At the r2SCAN+U level, Mn2Cr5O12 (No. 2) shows a formation energy with respect to competing phases of 25 meV atom⁻¹ and a density of states at the Fermi energy of 0.13 per eV per atom.